{"compound": "NbTiVW", "space_group": "No. 216", "method": "DFT-r2SCAN", "energy above hull [meV/atom]": 73, "cohesive energy [eV/atom]": 5.93, "states at Fermi level [per eV per atom]": 0.87, "unenhanced Sommerfeld coefficient [mJ/(mol K²)]": 8.20, "density [g/cm³]": 9.60, "formation energy with spin-orbit coupling [eV/atom]": 0.018}
{"compound": "AgMn2Sc6", "space_group": "No. 71", "method": "DFT-r2SCAN", "energy above hull [meV/atom]": 74, "cohesive energy [eV/atom]": 3.76, "states at Fermi level [per eV per atom]": 0.94, "unenhanced Sommerfeld coefficient [mJ/(mol K²)]": 19.89, "density [g/cm³]": 4.22}
{"compound": "As3Cu5Sr", "space_group": "No. 63", "method": "DFT-r2SCAN", "energy above hull [meV/atom]": 1, "cohesive energy [eV/atom]": 3.66, "states at Fermi level [per eV per atom]": 0.34, "unenhanced Sommerfeld coefficient [mJ/(mol K²)]": 7.20, "density [g/cm³]": 6.99}
{"compound": "GeLaRuSi2", "space_group": "No. 107", "method": "DFT-r2SCAN", "energy above hull [meV/atom]": 44, "cohesive energy [eV/atom]": 5.40, "states at Fermi level [per eV per atom]": 0.38, "unenhanced Sommerfeld coefficient [mJ/(mol K²)]": 4.50, "density [g/cm³]": 6.55}
{"compound": "IrRhRuTa", "space_group": "No. 47", "method": "DFT-r2SCAN", "energy above hull [meV/atom]": 5, "cohesive energy [eV/atom]": 7.27, "states at Fermi level [per eV per atom]": 0.70, "unenhanced Sommerfeld coefficient [mJ/(mol K²)]": 6.56, "density [g/cm³]": 16.45, "formation energy with spin-orbit coupling [eV/atom]": -0.566}
{"compound": "MnNi4Ga", "space_group": "C2/m", "method": "DFT-r2SCAN", "energy above hull [meV/atom]": 79, "cohesive energy [eV/atom]": 4.33, "states at Fermi level [per eV per atom]": 0.67, "unenhanced Sommerfeld coefficient [mJ/(mol K²)]": 9.48, "density [g/cm³]": 8.76}
{"compound": "Fe3La2Ni", "space_group": "No. 166", "method": "DFT-r2SCAN", "energy above hull [meV/atom]": 238, "cohesive energy [eV/atom]": 4.29, "states at Fermi level [per eV per atom]": 1.11, "unenhanced Sommerfeld coefficient [mJ/(mol K²)]": 15.66, "density [g/cm³]": 7.84}
{"compound": "NbCoNiRh", "space_group": "Pmmm", "method": "DFT-r2SCAN", "energy above hull [meV/atom]": 19, "cohesive energy [eV/atom]": 5.60, "states at Fermi level [per eV per atom]": 0.31, "unenhanced Sommerfeld coefficient [mJ/(mol K²)]": 2.96, "density [g/cm³]": 10.09}
{"compound": "CoI2La4Pd", "space_group": "No. 10", "method": "r2SCAN+rVV10", "energy above hull [meV/atom]": 0.0, "cohesive energy [eV/atom]": 4.55, "states at Fermi level [per eV per atom]": 0.61, "unenhanced Sommerfeld coefficient [mJ/(mol K²)]": 11.44, "density [g/cm³]": 6.46, "formation energy with spin-orbit coupling [eV/atom]": -0.881}
{"compound": "MnPaGe2O8", "space_group": "I-4m2", "method": "r2SCAN+U", "energy above hull [meV/atom]": 160, "states at Fermi level [per eV per atom]": 0.05, "unenhanced Sommerfeld coefficient [mJ/(mol K²)]": 1.3, "density [g/cm³]": 6.33, "formation energy with spin-orbit coupling [eV/atom]": -2.384}
{"compound": "TiNbGe2As2", "space_group": "P4mm", "method": "DFT-r2SCAN", "energy above hull [meV/atom]": 61, "cohesive energy [eV/atom]": 4.66, "states at Fermi level [per eV per atom]": 0.28, "unenhanced Sommerfeld coefficient [mJ/(mol K²)]": 3.96, "density [g/cm³]": 7.19}
{"compound": "La3PdPt2", "space_group": "No. 167", "method": "DFT-r2SCAN", "energy above hull [meV/atom]": 58, "cohesive energy [eV/atom]": 5.62, "states at Fermi level [per eV per atom]": 0.59, "unenhanced Sommerfeld coefficient [mJ/(mol K²)]": 8.28, "density [g/cm³]": 9.45, "formation energy with spin-orbit coupling [eV/atom]": -1.059}
{"compound": "MoNiPtRh", "space_group": "No. 119", "method": "DFT-r2SCAN", "energy above hull [meV/atom]": 14, "cohesive energy [eV/atom]": 5.59, "states at Fermi level [per eV per atom]": 0.73, "unenhanced Sommerfeld coefficient [mJ/(mol K²)]": 6.84, "density [g/cm³]": 13.74, "formation energy with spin-orbit coupling [eV/atom]": -0.236}
{"compound": "Nb4Mn2In5", "space_group": "P2/m", "method": "DFT-r2SCAN", "energy above hull [meV/atom]": 107, "cohesive energy [eV/atom]": 4.02, "states at Fermi level [per eV per atom]": 0.43, "unenhanced Sommerfeld coefficient [mJ/(mol K²)]": 11.1, "density [g/cm³]": 8.45}
{"compound": "Ag2InSnTe4", "space_group": "No. 121", "method": "r2SCAN+rVV10", "energy above hull [meV/atom]": 88, "cohesive energy [eV/atom]": 2.99, "states at Fermi level [per eV per atom]": 0.36, "unenhanced Sommerfeld coefficient [mJ/(mol K²)]": 6.72, "density [g/cm³]": 5.78, "formation energy with spin-orbit coupling [eV/atom]": -0.173}
{"compound": "Au5Mg4Sb", "space_group": "No. 123", "method": "DFT-r2SCAN", "energy above hull [meV/atom]": 88, "cohesive energy [eV/atom]": 3.09, "states at Fermi level [per eV per atom]": 0.27, "unenhanced Sommerfeld coefficient [mJ/(mol K²)]": 6.3, "density [g/cm³]": 10.81, "formation energy with spin-orbit coupling [eV/atom]": -0.445}